Q: What does r2SCAN+rVV10, harmonic give for As1 In4 Se1 (space group P3̄m1)?
A: The ratio of the lowest phonon gap's upper edge to its lower (1 if there is no gap) by r2SCAN is 1, the zero-point energy by r2SCAN is 17.4 meV per atom and the vibrational entropy at 298 K by r2SCAN is 282.0 J/(mol K).

Q: What does r2SCAN give for YAg3S3 (space group R-3)?
A: The vibrational entropy (50 K) is 65.1 J/(mol K), the vibrational entropy (100 K) is 134.4 J/(mol K), the vibrational entropy (200 K) is 232.4 J/(mol K), the vibrational entropy (298 K) is 296.8 J/(mol K), the vibrational entropy (600 K) is 415.1 J/(mol K) and the vibrational entropy (1000 K) is 503.3 J/(mol K).

Task: estimate the r2SCAN result for Al3 O7 P1 (space group R3m).
Answer: vibrational entropy (50 K) 4 J/(mol K), vibrational entropy (100 K) 23 J/(mol K), vibrational entropy (200 K) 79 J/(mol K), vibrational entropy (298 K) 136 J/(mol K), vibrational entropy (600 K) 280 J/(mol K) and vibrational entropy (1000 K) 407 J/(mol K)

Task: estimate the r2SCAN, quasi-harmonic to first order, at constant pressure, with the electrons' part, if any result for AcC2 (space group I4/mmm).
Answer: heat capacity at constant pressure at 300 K by r2SCAN 60.6 J/(mol K)

Task: estimate the r2SCAN+rVV10 result for Ca1 In4 Se8 Sn1 (space group R3m).
Answer: energy above hull 104 meV/atom, cohesive energy 3.49 eV/atom, states at Fermi level 0.27 per eV per atom, unenhanced Sommerfeld coefficient 8.8 mJ/(mol K²), density 5.25 g/cm³ and formation energy with spin-orbit coupling -0.777 eV/atom

Task: estimate the r2SCAN result for Ca1 Cu4 In1 (space group F4̄3m).
Answer: lowest optical phonon at the zone centre (negative if imaginary) 103.7 cm⁻¹, mean linear thermal expansion coefficient at 300 K 17.50 10⁻⁶/K, mean Grüneisen parameter at 300 K 1.961, heat capacity at constant pressure at 300 K 149.28 J/(mol K) and entropy at 298.15 K 218.10 J/(mol K)

Task: estimate the PBEsol+DMFT result for Au1 Ni1 Y1 (space group Imma).
Answer: electronic heat capacity coefficient γ 4.836 mJ/(mol K²)

Task: estimate the r2SCAN result for Bi1 In2 Mg4 (space group I4̄2d).
Answer: energy above hull 138 meV/atom, cohesive energy 2.05 eV/atom, states at Fermi level 0.44 per eV per atom, unenhanced Sommerfeld coefficient 7.28 mJ/(mol K²), density 5.07 g/cm³ and formation energy with spin-orbit coupling -0.062 eV/atom

Q: What does r2SCAN give for Ag4 Si2 Sr1 (space group Cmmm)?
A: The energy above hull is 34 meV/atom, the cohesive energy is 3.42 eV/atom, the states at Fermi level is 0.34 per eV per atom, the unenhanced Sommerfeld coefficient is 5.60 mJ/(mol K²) and the density is 7.04 g/cm³.

Task: estimate the r2SCAN result for Hf2TiRh (space group P4/mmm).
Answer: energy above hull 17 meV/atom, cohesive energy 6.19 eV/atom, states at Fermi level 0.44 per eV per atom, unenhanced Sommerfeld coefficient 4.12 mJ/(mol K²), density 11.43 g/cm³ and formation energy with spin-orbit coupling -0.487 eV/atom

Task: estimate the r2SCAN result for As2 Ni1 Pd2 V1 (space group Pmc2₁).
Answer: energy above hull 37 meV/atom, cohesive energy 4.29 eV/atom, states at Fermi level 0.38 per eV per atom, unenhanced Sommerfeld coefficient 5.40 mJ/(mol K²) and density 8.93 g/cm³

Task: estimate the r2SCAN result for CsCl-type YbCd.
Answer: isochoric heat capacity (50 K) 33.4 J/(mol K), isochoric heat capacity (100 K) 44.8 J/(mol K), isochoric heat capacity (200 K) 48.6 J/(mol K), isochoric heat capacity (298 K) 49.2 J/(mol K), isochoric heat capacity (600 K) 49.8 J/(mol K) and isochoric heat capacity (1000 K) 49.8 J/(mol K)

Q: What does r2SCAN give for Ni6Cu5Sb (space group P2/m)?
A: The energy above hull is 61 meV/atom, the cohesive energy is 4.14 eV/atom, the states at Fermi level is 0.50 per eV per atom, the unenhanced Sommerfeld coefficient is 14.0 mJ/(mol K²), the density is 9.47 g/cm³ and the formation energy with spin-orbit coupling is 0.020 eV/atom.

Task: estimate the r2SCAN+U result for Ba1 O8 V3 (space group P2₁/m).
Answer: vibrational entropy (50 K) 26 J/(mol K), vibrational entropy (100 K) 78 J/(mol K), vibrational entropy (200 K) 178 J/(mol K), vibrational entropy (298 K) 258 J/(mol K), vibrational entropy (600 K) 432 J/(mol K) and vibrational entropy (1000 K) 576 J/(mol K)

Q: What does r2SCAN+rVV10 give for amorphous C57Si28O10H5 at 2.458 g/cm³ (remark: a learned potential made the glass)?
A: The vibrational entropy at 300 K is 1.177 k_B per atom and the zero-point energy is 131 meV/atom.

Task: estimate the r2SCAN result for Pd2 Si1 Zn3 (space group Fd3̄m).
Answer: energy above hull 61 meV/atom, cohesive energy 3.24 eV/atom, states at Fermi level 0.28 per eV per atom, unenhanced Sommerfeld coefficient 3.90 mJ/(mol K²) and density 8.27 g/cm³

Task: estimate the r2SCAN+rVV10 result for amorphous In75Hf20Ga5 oxide (remark: a learned potential made the glass).
Answer: vibrational entropy at 300 K 2.66 k_B per atom and zero-point energy 61.7 meV/atom

Q: What does r2SCAN give for Ag1 B6 Ba7 O18 (space group P1̄)?
A: The isochoric heat capacity (50 K) is 157 J/(mol K), the isochoric heat capacity (100 K) is 320 J/(mol K), the isochoric heat capacity (200 K) is 477 J/(mol K), the isochoric heat capacity (298 K) is 566 J/(mol K), the isochoric heat capacity (600 K) is 701 J/(mol K) and the isochoric heat capacity (1000 K) is 758 J/(mol K).

Q: What does r2SCAN give for Al1 Sn2 Ti8 (space group C2/m)?
A: The energy above hull is 64 meV/atom, the cohesive energy is 4.61 eV/atom, the states at Fermi level is 0.70 per eV per atom, the unenhanced Sommerfeld coefficient is 18.3 mJ/(mol K²), the density is 5.47 g/cm³ and the formation energy with spin-orbit coupling is -0.280 eV/atom.

Task: estimate the PET-MAD, harmonic, at constant volume, on a structure that the potential relaxed and DFT didn't result for CdGaAsO (space group P-3).
Answer: harmonic heat capacity at 298 K by a learned potential 87.2 J/(mol K)

Q: What does r2SCAN give for Mg2C3 (space group C2/m)?
A: The vibrational entropy (50 K) is 1.5 J/(mol K), the vibrational entropy (100 K) is 11.5 J/(mol K), the vibrational entropy (200 K) is 44.5 J/(mol K), the vibrational entropy (298 K) is 74.5 J/(mol K), the vibrational entropy (600 K) is 143.0 J/(mol K) and the vibrational entropy (1000 K) is 200.5 J/(mol K).

Task: estimate the r2SCAN result for Ir5 Ru4 (space group I4/mmm).
Answer: energy above hull 27 meV/atom, cohesive energy 6.78 eV/atom, states at Fermi level 0.87 per eV per atom, unenhanced Sommerfeld coefficient 18.45 mJ/(mol K²), density 18.14 g/cm³ and formation energy with spin-orbit coupling -0.032 eV/atom

Task: estimate the r2SCAN result for fergusonite ErNbO₄.
Answer: isochoric heat capacity (50 K) 17.4 J/(mol K), isochoric heat capacity (100 K) 48.6 J/(mol K), isochoric heat capacity (200 K) 90.6 J/(mol K), isochoric heat capacity (298 K) 113.4 J/(mol K), isochoric heat capacity (600 K) 138.0 J/(mol K) and isochoric heat capacity (1000 K) 145.2 J/(mol K)

Q: What does r2SCAN+rVV10 give for Al1 Sb1 Se4 (space group C2/m)?
A: The energy above hull is 67 meV/atom, the cohesive energy is 3.36 eV/atom, the states at Fermi level is 0.30 per eV per atom, the unenhanced Sommerfeld coefficient is 4.20 mJ/(mol K²), the density is 5.25 g/cm³ and the formation energy with spin-orbit coupling is -0.467 eV/atom.